First-principles data

ilmenite-type silver bismuthate by PBEsol -> volume of the unit cell (hexagonal axes) 432.8 Å³, number of atoms in the cell 30
PdPb2 (space group I4/mcm) by r²SCAN+D3 -> volume of the unit cell (Z = 4) 277.4 Å³